Computed values

1. tetragonal Mg₃ZnZr₄Bi₄ (space group I4mm): HSE06 conventional cell volume 573.9 Å³, number of atoms in the cell 24